Simulation summary

BLYP+D3(BJ) run on IPSr2 (space group No. 166) finished: formation energy = -1.93 eV/atom